monoclinic C3H5NO in P2_1/c by r2SCAN+rVV10 shifted to the HSE06 gap => real part of the refractive index at 589 nm with the electric field 18° off the a axis 1.52, refractive index n along [010] at λ = 589 nm 1.71, principal index of refraction at λ = 589 nm with vibration direction 14° from c 1.73
orthorhombic RbPbIF2 in Cmcm by r2SCAN shifted to the HSE06 gap with spin–orbit coupling => index of refraction for a-polarized light (589 nm) 2.01, refractive index n along [010] at λ = 589 nm 1.96, refractive index along the c axis at 589 nm 2.01
orthorhombic RbLiNpTe3 in Cmcm by r2SCAN+rVV10 shifted to the HSE06 gap => index of refraction for a-polarized light (589 nm) 3.08, refractive index n along [010] at λ = 589 nm 2.61, refractive index along the c axis at 589 nm 2.92
trigonal ScInSnBr6 in P312 by r2SCAN+rVV10 shifted to the HSE06 gap => real part of the refractive index at 589 nm with the electric field perpendicular to c 2.32, refractive index along the c axis at 589 nm 2.21
EuC2O2N2 in R3c by r2SCAN shifted to the HSE06 gap => real part of the refractive index at 589 nm with the electric field perpendicular to c 2.98, refractive index along the c axis at 589 nm 2.34
triclinic C11H20AuClN4O in P-1 by r2SCAN+rVV10 shifted to the HSE06 gap => real part of the refractive index at 589 nm with the electric field 29° off the a axis 1.66, refractive index n at 35° from [010] (λ = 589 nm) 1.83, principal index of refraction at λ = 589 nm with vibration direction 52° from c 1.88
monoclinic MgV4O8 in Pm by r2SCAN+U shifted to the HSE06 gap => real part of the refractive index at 589 nm with the electric field 18° off the a axis 2.54, refractive index n along [010] at λ = 589 nm 2.71, principal index of refraction at λ = 589 nm with vibration direction 17° from c 3.65
Nd2MgRuO6 in P21/c by r2SCAN shifted to the HSE06 gap => index of refraction for a-polarized light (589 nm) 2.00, refractive index n along [010] at λ = 589 nm 3.65, refractive index along c* at a wavelength of 589 nm 3.44
orthorhombic CsUMoO6 in Imma by r2SCAN+U shifted to the HSE06 gap => index of refraction for a-polarized light (589 nm) 2.73, refractive index n along [010] at λ = 589 nm 2.38, refractive index along the c axis at 589 nm 2.84
Rb2Gd4Cu4S9 in C2/m by r2SCAN shifted to the HSE06 gap => real part of the refractive index at 589 nm with the electric field 13° off the a axis 2.64, refractive index n along [010] at λ = 589 nm 2.70, principal index of refraction at λ = 589 nm with vibration direction 32° from c 2.81
monoclinic SnBr4·5H2O in C2/c by r2SCAN+rVV10 shifted to the HSE06 gap => refractive index n along [010] at λ = 589 nm 1.77, principal index of refraction at λ = 589 nm with vibration direction 42° from c 1.80, real part of the refractive index at 589 nm with the electric field 26° off the a axis 1.85
monoclinic KCeSiS4 in P2_1/m by r2SCAN+rVV10 shifted to the HSE06 gap => RI at 589 nm (close to the ab-plane normal) 2.03, refractive index n along [010] at λ = 589 nm 2.08, real part of the refractive index at 589 nm with the electric field 4° off the a axis 2.10
monoclinic Ag5In2F12 in C2/m by r2SCAN shifted to the HSE06 gap => real part of the refractive index at 589 nm with the electric field 10° off the a axis 1.68, refractive index n along [010] at λ = 589 nm 2.07, principal index of refraction at λ = 589 nm with vibration direction 40° from c 2.31
monoclinic CaYCuTe3 in P2_1/m by r2SCAN+rVV10 shifted to the HSE06 gap => principal index of refraction at λ = 589 nm with vibration direction 30° from c 3.11, real part of the refractive index at 589 nm with the electric field 42° off the a axis 3.38, refractive index n along [010] at λ = 589 nm 3.41
tetragonal Cs2MgSnS4 in I-4 by r2SCAN+rVV10 shifted to the HSE06 gap => real part of the refractive index at 589 nm with the electric field perpendicular to c 2.17, refractive index along the c axis at 589 nm 2.06
K5US5 in C2/m by r2SCAN+rVV10 shifted to the HSE06 gap => index of refraction for a-polarized light (589 nm) 2.06, refractive index along c* at a wavelength of 589 nm 2.08, refractive index n along [010] at λ = 589 nm 2.11
triclinic C12H10Cl2CsN2O4 in P-1 by r2SCAN+rVV10 shifted to the HSE06 gap => real part of the refractive index at 589 nm with the electric field 16° off the a axis 1.31, refractive index n at 24° from [010] (λ = 589 nm) 2.07, principal index of refraction at λ = 589 nm with vibration direction 38° from c 2.34
La2WO6 in Pmn21 by r2SCAN shifted to the HSE06 gap => index of refraction for a-polarized light (589 nm) 2.12, refractive index n along [010] at λ = 589 nm 2.11, refractive index along the c axis at 589 nm 2.11
rhombohedral PbGe2I6 in R-3m by r2SCAN+rVV10 shifted to the HSE06 gap => real part of the refractive index at 589 nm with the electric field perpendicular to c 3.01, refractive index along the c axis at 589 nm 2.87
triclinic NaPr3Ge4O13 in P-1 by r2SCAN shifted to the HSE06 gap => refractive index n at 31° from [010] (λ = 589 nm) 1.83, real part of the refractive index at 589 nm with the electric field 27° off the a axis 1.86, principal index of refraction at λ = 589 nm with vibration direction 38° from c 1.87
Cs2BaCeSe4 in P2/m by r2SCAN+rVV10 shifted to the HSE06 gap => principal index of refraction at λ = 589 nm with vibration direction 34° from c 2.51, refractive index n along [010] at λ = 589 nm 2.68, real part of the refractive index at 589 nm with the electric field 17° off the a axis 2.97
CsGeSb in P3m1 by r2SCAN+rVV10 shifted to the HSE06 gap => real part of the refractive index at 589 nm with the electric field perpendicular to c 4.00, refractive index along the c axis at 589 nm 3.12
orthorhombic Li2Mg3F8 in Cmce by r2SCAN shifted to the HSE06 gap => index of refraction for a-polarized light (589 nm) 1.36, refractive index n along [010] at λ = 589 nm 1.35, refractive index along the c axis at 589 nm 1.35
CH6CaN2O10Re2 in P-1 by r2SCAN+rVV10 shifted to the HSE06 gap => refractive index n at 26° from [010] (λ = 589 nm) 1.81, real part of the refractive index at 589 nm with the electric field 14° off the a axis 1.86, principal index of refraction at λ = 589 nm with vibration direction 41° from c 1.88
monoclinic Rb3InO3 in C2/m by r2SCAN shifted to the HSE06 gap => real part of the refractive index at 589 nm with the electric field 37° off the a axis 1.74, refractive index n along [010] at λ = 589 nm 1.79, principal index of refraction at λ = 589 nm with vibration direction 48° from c 1.80
C10H5F5Fe in P21/m by r2SCAN+rVV10 shifted to the HSE06 gap => refractive index along c* at a wavelength of 589 nm 1.68, refractive index n along [010] at λ = 589 nm 1.69, index of refraction for a-polarized light (589 nm) 1.86
orthorhombic ZrO2 in Pnma by r2SCAN shifted to the HSE06 gap => index of refraction for a-polarized light (589 nm) 2.11, refractive index n along [010] at λ = 589 nm 2.19, refractive index along the c axis at 589 nm 2.12 [experiment: ZrO2 (phase not stated): refractive index = 2.13, refractive index = 2.19]
monoclinic Cs2TlBi in P2_1/m by r2SCAN+rVV10 shifted to the HSE06 gap => principal index of refraction at λ = 589 nm with vibration direction 42° from c 2.34, refractive index n along [010] at λ = 589 nm 3.60, real part of the refractive index at 589 nm with the electric field 22° off the a axis 3.48
monoclinic Rb2EuP2O7 in C2/c by r2SCAN shifted to the HSE06 gap => principal index of refraction at λ = 589 nm with vibration direction 8° from c 1.60, n(589 nm) nearly ⊥ bc 1.62, refractive index n along [010] at λ = 589 nm 1.62
Li3Y2MnS6 in P-1 by r2SCAN shifted to the HSE06 gap => real part of the refractive index at 589 nm with the electric field 57° off the a axis 2.40, principal index of refraction at λ = 589 nm with vibration direction 42° from c 2.73, refractive index n at 32° from [010] (λ = 589 nm) 2.90
monoclinic InCrBr3 in P2_1/c by r2SCAN+U+rVV10 shifted to the HSE06 gap => principal index of refraction at λ = 589 nm with vibration direction 41° from c 2.23, refractive index n along [010] at λ = 589 nm 2.34, real part of the refractive index at 589 nm with the electric field 46° off the a axis 2.35
Mn3(PO4)2 in P21/c by r2SCAN+U shifted to the HSE06 gap => refractive index n along [010] at λ = 589 nm 1.70, real part of the refractive index at 589 nm with the electric field 27° off the a axis 1.71, principal index of refraction at λ = 589 nm with vibration direction 53° from c 1.73